First-principles data

We ran DFT-r2SCAN on Ca2IrPdP2 (Pmc21) and found that its computed band-gap energy is 0.00 eV.

When CdAl2SeS3 (P1) (600 K) is calculated with DFT-r2SCAN, the lattice thermal conductivity is 3.0 W/mK, the lattice thermal conductivity κ_pure of isotopically pure material is 3.0 W/mK, the phonon thermal conductivity for a grain size of 100 nm is 1.7 W/mK, the lattice thermal diffusivity is 1.7 mm²/s, the heat capacity at constant volume (Cv) is 1.70 MJ/(m³ K) and the anharmonic linewidth/frequency (heat-capacity-weighted, %) is 2.9.

When gamma-indium sesquiselenide (600 K) is calculated with r2SCAN+rVV10, the 3rd-order/2nd-order force ratio in percent for thermal displacements with classical statistics is 28, the four-phonon share of heat-carrying phonon scattering in per cent is 15 and the 100 × κC/(κP + κC) is 27.

We ran r2SCAN+rVV10 on wurtz-stannite Ag2CdSnS4 and found that its distance to the convex hull is 8 meV per atom, its E_coh per atom is 3.37 eV per atom, its ρ_calc is 4.94 g cm⁻³ and its formation energy E_f calculated with spin–orbit coupling (SOC) is -0.435 eV per atom. Experiment gives Ag2CdSnS4 (orthorhombic) a density of 4.9521 g/cm³ (X-ray density). Experiment gives Ag2CdSnS4 (phase not stated) a formation enthalpy of -383.3 kJ/mol, or -0.4966 eV/atom (298 K).

When ZrIBr2 (Ama2) is calculated with r2SCAN+D3(BJ), the N(E) within ~0.4 eV of EF is 0.549 states/eV per atom.

We ran r2SCAN+rVV10 on zinc gallium aluminum telluride (ZnGaAlTe4) (I-4) and found that its Zn-projected ⟨ωph⟩ is 136 cm^-1, its Ga-projected ⟨ωph⟩ is 162 cm^-1, its Al-projected ⟨ωph⟩ is 283 cm^-1 and its Te-projected ⟨ωph⟩ is 107 cm^-1.

We ran DFT-HSE06 on ZnInSbTe (R3m) (on the lattice of ZnInAsTe) and found that its computed band-gap energy is 1.35 eV.

When BaMgGe (P213) is calculated with DFT-r2SCAN, the distance to the convex hull is 79 meV per atom, the E_coh per atom is 3.11 eV per atom and the ρ_calc is 4.05 g cm⁻³. Experimentally, BaMgGe (anti-PbFCl type, P4/nmm) has a density of 4.56 g/cm³ (from cell volume, X-ray).

We ran r2SCAN+rVV10 on C19H15BINO2 (P-1) and found that its number of electrons in occupied 2p states per O atom is 4.9, its occupied O 2p band center relative to the valence band maximum is -4.30 eV, its number of electrons in occupied 2p states per N atom is 3.6, its occupied N 2p band center relative to the valence band maximum is -4.02 eV, its number of electrons in occupied 5p states per I atom is 4.9 and its occupied I 5p band center relative to the valence band maximum is -1.86 eV.

We ran DFT-r2SCAN on the Nb-V-Mo compound NbV5Mo2 (I4/mmm) and found that its ΔEf is -0.04 eV per atom.

When Ta6Nb5W (Immm) is calculated with DFT-r2SCAN, the wavelength of the reflectance dip is 560 nm and the R_min at the reflectivity dip is 45 %.

We ran DFT (LDA) on α-spodumene (LiAlSi2O6) and found that its isotropic shear modulus is 81.8 GPa, its aggregate Young's modulus is 207 GPa, its orientation-averaged Poisson's ratio is 0.268, its stiffness matrix element C11 is 225 GPa, its stiffness matrix element C12 is 105 GPa and its stiffness matrix element C13 is 114 GPa. Experimentally, LiAlSi2O6 (C2/c) has a shear modulus of 72 GPa (spodumene, single crystal, 298 K, isotropic aggregate value) and a Poisson's ratio of 0.26 (spodumene, isotropic Voigt-Reuss-Hill average from single-crystal elastic constants). Experimentally, LiAlSi2O6 (keatite type, P41212) has a Young's modulus of 118 GPa (ceramic).